- potassium beryllium fluoroborate [No. 155], evaluated at temperature T = 300 K: r2SCAN meta-GGA phonon thermal conductivity along the a axis 4.2 W m-1 K-1, κL,b 4.2 W m-1 K-1, lattice thermal conductivity along the c axis 1.1 W m-1 K-1 [measured: thermal conductivity = 2.5 W/(m K) (single crystal)]